DFT results

SrNbIr2Al in I-4m2 by LAK → conventional cell volume 206.0 Å³, number of atoms in the cell 10, volume per atom 20.60 Å³
Sr5Zn5Ga2 in C2/m by r2SCAN → unit cell volume (24 atoms) 681.4 Å³, volume per atom 28.39 Å³